DFT results

HSE06 hybrid DFT run on AgBiVO5 [C2/c, no. 15] finished: computed VBM–CBM gap = 0.0 eV